{"compound": "FePd3", "space_group": "R-3m", "method": "HISS", "net moment [μB/formula unit]": 4.56}
{"compound": "Li4Co3NiO8", "space_group": "R-3m", "method": "LDA", "net moment [μB/formula unit]": 1.00}
{"compound": "BaMnF6", "space_group": "Cmme", "method": "r2SCAN", "remark": "another spin order may be lower", "net moment [μB/formula unit]": 3.00}
{"compound": "BaCa2PN", "space_group": "Cc", "method": "PBEsol", "net moment [μB/formula unit]": 0.00}
{"compound": "Cs6W2O9", "space_group": "I4/m", "method": "r2SCAN", "net moment [μB/formula unit]": 0.00}
{"compound": "cadmium thioindate", "space_group": "Fd-3m", "method": "r²SCAN+rVV10", "net moment [μB/formula unit]": 0.00}
{"compound": "FePtPdNi", "space_group": "Pmmm", "method": "PBE", "net moment [μB/formula unit]": 4.74}
{"compound": "Heusler TiCo2Sn", "space_group": "Fm-3m", "method": "WC", "net moment [μB/formula unit]": 2.00}
{"compound": "La3Au3Sb4", "space_group": "I-43d", "method": "r²SCAN+rVV10", "net moment [μB/formula unit]": 0.00}
{"compound": "LuYCu4", "space_group": "Imm2", "method": "r2SCAN", "net moment [μB/formula unit]": 0.00}
{"compound": "Mn3Co2Al3", "space_group": "P-6m2", "method": "PBE", "remark": "another spin order may be lower", "net moment [μB/formula unit]": 10.69}
{"compound": "SrNiF4", "space_group": "Cmcm", "method": "r²SCAN+U", "net moment [μB/formula unit]": 0.00}
{"compound": "Mg2HfTe4", "space_group": "P4_122", "method": "r²SCAN+rVV10", "net moment [μB/formula unit]": 0.00}
{"compound": "HfTa2Hg", "space_group": "P4/nmm", "method": "r2SCAN", "net moment [μB/formula unit]": 0.00}
{"compound": "NbCoNi2", "space_group": "P4/mmm", "method": "r2SCAN", "net moment [μB/formula unit]": 0.00}
{"compound": "MoCoSi", "space_group": "Pnma", "method": "r2SCAN", "net moment [μB/formula unit]": 0.89}
{"compound": "Fe3AuNi8", "space_group": "Pmmm", "method": "r2SCAN", "remark": "doubtful; another spin order may be lower", "net moment [μB/formula unit]": 15.22}
{"compound": "Ta4Pt5Ge5", "space_group": "I-4", "method": "r2SCAN", "net moment [μB/formula unit]": 0.00}
{"compound": "MnAu", "space_group": "P4/mmm", "method": "PBE", "net moment [μB/formula unit]": 0.00}
{"compound": "Na3Mn2P3", "space_group": "P21", "method": "r2SCAN", "net moment [μB/formula unit]": 0.00}
{"compound": "Cs2AgPdBr5", "space_group": "P4/mmm", "method": "r²SCAN+rVV10", "net moment [μB/formula unit]": 0.00}
{"compound": "PtV2O6", "space_group": "Cmmm", "method": "PBE+U", "net moment [μB/formula unit]": 0.00}
{"compound": "Zr2Fe3Co", "space_group": "P6_3/mmc", "method": "PBEsol", "net moment [μB/formula unit]": 4.61}
{"compound": "RuCo3", "space_group": "R-3m", "method": "r2SCAN", "remark": "another spin order may be lower", "net moment [μB/formula unit]": 6.59}
{"compound": "B4H4S6", "space_group": "P1", "method": "r²SCAN+D4", "net moment [μB/formula unit]": 0.00}
{"compound": "Na6SbP", "space_group": "I4_1/amd", "method": "HSE06", "net moment [μB/formula unit]": 0.00}
{"compound": "Zn3Cu5O8", "space_group": "P4mm", "method": "HSE06", "remark": "another spin order may be lower", "net moment [μB/formula unit]": 3.84}
{"compound": "KTaB2O6", "space_group": "Pmn2_1", "method": "PBE", "net moment [μB/formula unit]": 0.00}
{"compound": "WReSe4", "space_group": "P-6m2", "method": "r²SCAN+rVV10", "remark": "another spin order may be lower", "net moment [μB/formula unit]": 0.96}
{"compound": "GdTaO4", "space_group": "P21/c", "method": "r2SCAN", "remark": "the magnetic order is undecided", "net moment [μB/formula unit]": 0.00}
{"compound": "MnNi4Al6", "space_group": "Immm", "method": "PBEsol", "net moment [μB/formula unit]": 0.00}
{"compound": "Bi2Cr2Mn2O9", "space_group": "Pbam", "method": "r2SCAN", "remark": "another spin order may be lower", "net moment [μB/formula unit]": 14.00}